Calculated properties

In the lab, Zr5Al3 (phase not stated) shows a density of 5.392 g/cm³ (X-ray density). We ran r²SCAN on Zr$_{5}$Al$_{3}$ [I4/mcm] and found that its density is 5.38 g/cm³, its energy above competing phases is 23 meV/atom, its cohesive energy is 5.33 eV/atom and its states at Fermi level is 0.64 per eV per atom.
When Hf$_{3}$Ti$_{2}$Al [Cmmm] is calculated with r²SCAN, the density is 9.27 g/cm³.
When Eu2MgGa3 [Cm] is calculated with r²SCAN, the density is 6.34 g/cm³, the energy above competing phases is 21 meV/atom, the cohesive energy is 2.94 eV/atom and the states at Fermi level is 0.62 per eV per atom.
We ran r²SCAN on amorphous Ni–Si–B–P alloy (82 at.% Ni, 6 at.% Si, 6 at.% B and 6 at.% P) (remark: a learned potential made the glass) and found that its density is 8.335 g/cm³, its mean coordination is 11.983, its mean bond length is 2.434 Å and its formation energy is -0.140 eV/atom.
We ran r²SCAN on TaVSi [P4/nmm] (remark: elastically unstable) and found that its density is 9.92 g/cm³.
When La$_{2}$TaNbO$_{8}$ [Cm] is calculated with r²SCAN, the density is 6.875 g/cm³, the mean distance to the nearest neighbour is 2.018 Å, the lattice constant a is 14.67 Å, the lattice constant b is 3.951 Å, the lattice constant c is 5.664 Å and the β of the conventional cell is 90.13 °.
We ran r2SCAN+rVV10 on YNiTiS$_{5}$ [P1] and found that its density is 3.77 g/cm³, its energy above competing phases is 115 meV/atom, its cohesive energy is 5.06 eV/atom and its states at Fermi level is 0.08 per eV per atom.
Measurements on PdS2 (Pbca) find a density of 4.75 g/cm³. We ran r2SCAN+rVV10 on 1T-palladium disulfide [P$\bar{3}$m1] (spin-unpolarized) and found that its density is 5.38 g/cm³, its cohesive energy is 3.78 eV/atom and its states at Fermi level is 0.265 per eV per atom.
We ran r2SCAN+U on Pt$_{2}$VO$_{6}$ [P2/m] and found that its density is 9.03 g/cm³ and its energy above competing phases is 29 meV/atom.
We ran r²SCAN on CaYNiGa$_{2}$Si [I$\bar{4}$m2] and found that its density is 4.98 g/cm³, its energy above competing phases is 43 meV/atom, its cohesive energy is 4.23 eV/atom and its states at Fermi level is 0.45 per eV per atom.
We ran r²SCAN on CrSn$_{6}$Ge$_{6}$Te$_{13}$ [R3] and found that its density is 6.14 g/cm³, its energy above competing phases is 70 meV/atom, its cohesive energy is 3.05 eV/atom and its states at Fermi level is 0.15 per eV per atom.
We ran r2SCAN+U on MnSn2O6 [P42/mnm] and found that its density is 6.43 g/cm³ and its energy above competing phases is 40 meV/atom.